Computed values

C16H12K2N4O22U (P-1) | r²SCAN+U | formation energy per atom: -1.1 eV atom⁻¹
HfZr₂C₃ (C2/m, #12) | r²SCAN | formation energy per atom: -1.0 eV atom⁻¹